DFT results

[r2SCAN+rVV10 with HSE06 band edges] bixbyite Dy₂O₃(110) contacted by tetragonal TaO₂(100) (remark: this method failed a lab check: a barrier's change between two metals on one substrate; 4f levels left out): n-type Schottky barrier = 1.69 eV, p-type Schottky barrier = 3.80 eV
[rVV10] hcp Y (P63/mmc): a = 3.647 Å, c lattice constant = 5.675 Å [observed: a = 3.636, c = 5.761 Å (hcp)]
[r2SCAN+rVV10] orthorhombic Br7 Cl5 Sr6 (Amm2): electron effective mass mn* (density of states) = 0.41 m0, Nc at 300 K = 6.6e+18 cm^-3, E_CB2 − E_CB1 = 0.37 eV, hole eff. mass = 5.6 m0, mh* (DOS) = 4.2 m0, valence-band effective DOS at 300 K = 2.2e+20 cm^-3
[r2SCAN+rVV10] orthorhombic Al1 Cl4 In1 (Pnma): energy separation between the two highest valence bands = 0.00 eV
[r²SCAN] sinhalite (MgAlBO₄), at 600 K: cubic anharmonic force as a percentage of the harmonic force at classical thermal displacements = 16, Γ_4ph as a percentage of Γ_total for heat-carrying phonons = 7, 100 × κC/(κP + κC) = 11
[r2SCAN+rVV10] monoclinic C₁₄H₁₅NO₃ (P2₁): nitrogen electric field gradient (Vzz) = -9.57 ×10²¹ V/m², quadrupole asymmetry parameter for nitrogen = 0.13, N quadrupolar coupling constant CQ (absolute value) = 4.73 MHz, frequency of the uppermost N NQR line = 3.70 MHz
[LDA (VWN)] Pd5Ag3 (Cmmm), -0.8% uniaxial strain along [010]: DOS near EF (about ±0.2 eV) = 0.867 states/eV per atom
[r²SCAN] RuP (P-1): magnetic moment per atom = 0.00 μB per atom
[r2SCAN + SOC] monoclinic As3 Sb1 Si2 Zn2 (C2), electron transport: peak τ-scaled power factor σS²/τ at 300 K under the constraint abs(S) ≥ 100 μV K⁻¹ = 4.4 ×10¹⁰ W/(m K² s), peak τ-scaled power factor σS²/τ at 600 K under the constraint abs(S) ≥ 100 μV K⁻¹ = 48 ×10¹⁰ W/(m K² s)
[r²SCAN] rhombohedral Co3 Ge1 Y2 (R3̄m): magnetization = 0.44 T, degree of spin polarisation at the Fermi energy = -13 %
[r2SCAN+U] perovskite RbVF₃: energy above the hull (EAH) = 0.0 meV/atom, D_calc = 4.37 g/cm3
[r2SCAN+U and HSE06] orthorhombic Fe1 O6 Pd1 Pt2 (Cmmm): static dielectric constant κ = 10.9
[vdW-DF3-opt1] orthorhombic Pt1 Y2 Zn3 (Pmm2), aluminum-on-zinc substitution (next to 2 Pt and 1 Zn), 1 in 24: DOS near EF (about ±0.4 eV) = 0.652 states/eV per atom
[r2SCAN with HSE06 band edges] crystalline NbOs on a-HfO₂, with 2 O/nm² at the interface (remark: a learned potential made the glass; doubtful): p-type Schottky barrier = 3.797 eV
[r²SCAN] hexagonal Cr3 K1 Se3 (P6₃/m), at 300 K: wavenumber below which vibrational modes carry 50% of the heat current = 55 cm⁻¹, wavenumber below which vibrational modes carry 90% of the heat current = 142 cm⁻¹
[GGA-PBEsol] Hf2TiO5 (Cmc21), at 4 GPa (remark: doubtful: it relaxed to a cell whose proportions differ from the given one's by over 8%): magnetic moment per atom = 0.09 μB per atom
[r2SCAN+rVV10] monoclinic Ca1 La1 Te4 Y2 (P2/m): ε2^inter(0.5 eV) = 39, ε2^inter(0.75 eV) = 7.8, ε2^inter(1 eV) = 3.3, ε2^inter(1.25 eV) = 2.5, ε2^inter(1.5 eV) = 2.6, ε2^inter(2 eV) = 2.3
[r2SCAN+U] cryolite-type Na₃CrF₆: Curie point Tc = 0.56 K, molecular-field ordering temperature = 0.71 K, Curie–Weiss θ = 0.71 K, bandwidth of the spin-wave dispersion = 0.16 meV, spin-wave stiffness constant D = 0.64 meV Å², micromagnetic exchange constant = 0.01 pJ/m
[r²SCAN] Ca3Sc2O6 (I4/mmm): enthalpy of formation = -3.37 eV/atom
[r²SCAN] rhombohedral In1 S2 Ti1 (R3̄m): mean atomic volume = 21.4 Å³/atom
[r²SCAN] tetragonal Nb2 Sn1 Zr1 (P4₂/mmc): magnetic moment per atom = 0.00 μB per atom
[r2SCAN shifted to the HSE06 gap] RaTiTeO6 (P-31c): long-wavelength refractive index = 1.90, high-frequency relative permittivity = 3.60, refractive index at 589 nm = 1.94, optical birefringence (λ → ∞) = 0.071, optical anisotropy Δn (589 nm) = 0.081, Abbe no. = 31
[r²SCAN] hexagonal Ba3 C3 N3 Ru1 (P6₃/m): enthalpy of formation = -0.70 eV/atom
[r2SCAN+rVV10] Cd(0001)–single-layer ZrS₂ interface: ideal work of separation (unrelaxed) = 0.620 J m⁻², height of the monolayer above the substrate surface = 2.962 Å, contact work function = 3.909 eV, VL shift on addition of the two-dimensional layer = 1.320 eV
[WC] monoclinic Al1 Sb1(010) slab (Cm), 8.0 Å film (remark: doubtful: it includes the strain energy of another functional's geometry): γ_surf = 0.29 J m⁻²
[r2SCAN+U] orthorhombic F5 Fe1 Ga1 (Immm): largest sphere-integrated spin magnetic moment = 3.41 μ_B
[r²SCAN] Zr2TiPt (P4/mmm): CIELAB lightness = 81, a* value = 1, b* coordinate in CIELAB colour space = 10, chroma C* = 10
[r2SCAN+U] trigonal La1 Mo1 O8 P2 (P3̄m1): energy above the hull (EAH) = 49 meV/atom, D_calc = 4.35 g/cm3
[r2SCAN+rVV10 with HSE06 band edges] ε-GaSe(0001) grown on β-ZrMo₂O₈(201̄): VBO (GaSe − ZrMo₂O₈) = 3.77 eV, CBO (GaSe − ZrMo₂O₈) = 1.23 eV
[HSE] TaCo3 (P63/mmc), (0001) surface, 10.3 Å film: magnetic moment per atom = 0.67 μB per atom
[r²SCAN] Zr3Rh7Si4 (C2/m), (112) surface, ending in RhSi2 over Rh: γ_surf = 1.88 J m⁻²
[r²SCAN] triclinic B2 Pd13 (P1̄): Pd–B nearest-neighbor distance = 2.02 Å, Pd–Pd nearest-neighbor distance = 2.75 Å